Calculated properties

Compound, Space group, Case, Method, Remark, Result
Ag₃PS₄, "Pmn2₁, #31", "sulfur-site chlorine, site 4b at 0.22 0.66 0.57", r²SCAN with HSE06 band edges, further charges may be stable, transition level (+1/−1) above Ev 1.25 eV; transition level (+1/−1) below Ec 0.99 eV
ZrV, Pm-3m, -, r2SCAN, -, cell volume per atom 19.6 Å3/atom
NbVO₄, "P2/c, #13", at 300 K, r²SCAN+U, -, lattice thermal conductivity κL of an individual 100 nm crystallite along the a axis 7.0 W/mK; grain-interior phonon thermal conductivity parallel to b at 100 nm grain size 5.5 W/mK; grain-interior phonon thermal conductivity parallel to c at 100 nm grain size 9.3 W/mK
CuNiF5, Immm, -, r²SCAN+U, -, E_f -1.87 eV per atom
amorphous Ta70Ge16Pb9Ti5 oxide, -, -, r²SCAN with HSE06's shift, a learned potential made the glass, calculated Tauc gap energy ET 4.594 eV; refractive index at a wavelength of 633 nm 2.084
CuSn2Sb3, R3m, (01-18) surface, r²SCAN+rVV10, perhaps lowered by a distortion, specific surface energy 0.49 J/m^2
C₂₀H₁₄O₂, "P1̄, #2", "vacancy on the hydrogen sublattice, site 2i at 0.46 0.85 0.29, in equilibrium with the phases into which the crystal would decompose", r²SCAN+rVV10 with HSE06 band edges, -, formation energy at the VBM for charge state +1 0.91 eV; formation energy at the VBM for charge state 0 1.86 eV; formation energy at the VBM for charge state -1 5.00 eV
Cr₄Al₁₁, "P1̄, #2", "(001) slab, Cr termination above Al", r2SCAN, -, specific surface energy 1.37 J/m^2